Q: What does r2SCAN meta-GGA give for PdCrV₂ (P4/mmm, No. 123)?
A: The partial DOS of V 3d states at E_F per eV and V atom is 1.32, the partial DOS of Cr 3d states at E_F per eV and Cr atom is 0.30 and the partial DOS of Pd 4d states at E_F per eV and Pd atom is 0.37.

Q: What does MACE-MPA-0 (machine-learned potential) give for Cu₄PtNb (F-43m, No. 216) (+0.8% equibiaxial strain in (110))?
A: The frequency of the lowest Γ-point optical mode (negative values denote imaginary frequencies) is 83.25 cm⁻¹.

Task: estimate the r2SCAN+rVV10 result for TiSe₃ (P2₁/m, No. 11).
Answer: calculated VBM–CBM gap 0.18 eV

Q: What does r2SCAN meta-GGA give for ScPtCa₂O₆ (P2₁/c, No. 14)?
A: The plasma frequency is 1.19 eV, the Fermi velocity v_F (rms) is 1.22 ×10⁵ m/s, the ρ_0 × λ is 46.6 ×10⁻¹⁶ Ω m², the plasma frequency along the direction where it is lowest is 1.05 eV, the largest principal value of ω_p is 1.31 eV and the ρ_0λ along the best axis is 42.0 ×10⁻¹⁶ Ω m².

Task: estimate the r2SCAN meta-GGA result for Ca2Ag3Zn (Cm).
Answer: perceptual lightness L* 89, CIE 1976 a* coordinate -2, CIE 1976 b* coordinate 2 and CIELAB chroma C* 2

Task: estimate the r2SCAN with HSE06 band edges result for Bi₂GeO₅ (Cmc2₁, No. 36).
Answer: n-type doping limit (E_CBM − E_F) 0.67 eV

Q: What does r2SCAN meta-GGA give for LaCuAl (Pnma)?
A: The B_0 is 58 GPa.

Task: estimate the r2SCAN meta-GGA result for Cu₄CdSrO₆ (Pmm2, No. 25) (+2.4% equibiaxial strain in (001)).
Answer: frequency of the lowest Γ-point optical mode (negative values denote imaginary frequencies) 53.01 cm⁻¹

Q: What does r2SCAN+U give for the (010) face of CoZnP₂O₇ (P2₁/c, No. 14) (Zn termination above Co, from the bulk band edges)?
A: The surface ionization energy is 6.74 eV.

Q: What does r2SCAN meta-GGA give for PuLiAs₂ (Pm, No. 6)?
A: The partial DOS of Pu 6d states at E_F per eV and Pu atom is 0.046, the partial DOS of Pu 5f states at E_F per eV and Pu atom is 0.31, the partial DOS of As 4s states at E_F per eV and As atom is 0.004 and the partial DOS of As 4p states at E_F per eV and As atom is 0.059.

Q: What does GGA-PBEsol give for AuIrSc₄ (P4/mmm, No. 123)?
A: The ρ is 7.873 g/cc, the ⟨d_NN⟩ is 2.828 Å, the lattice parameter along the a axis is 3.168 Å, the c-axis length is 11.96 Å and the first-shell ⟨d⟩ at the Sc site is 3.129 Å.

Task: estimate the r2SCAN+rVV10 result for Sb₁₀Se₃ (R-3m, No. 166).
Answer: volume 29.4 Å³ per atom

Task: estimate the r2SCAN+D3(BJ)-ATM result for C12H16CdN2O8 (C2/m) (at 3 GPa).
Answer: electron effective mass 1.73 m_0

Task: estimate the HSE06 hybrid DFT result for Pd₃Pt₂ (I4/mmm, No. 139) (+1.5% equibiaxial strain in (110)).
Answer: volume 15.0 Å³ per atom

Task: estimate the r2SCAN meta-GGA result for the (110) face of Mo₂InBi₃O₁₂ (C2/c, No. 15) (O termination above O, Mo, a half layer of O, O, O, Bi and Bi).
Answer: calculated band gap at the surface 3.18 eV

Q: What does r2SCAN meta-GGA give for TiGa3 (Pm-3m)?
A: The average QTAIM charge of Ti is 1.18 e and the average QTAIM charge of Ga is -0.39 e.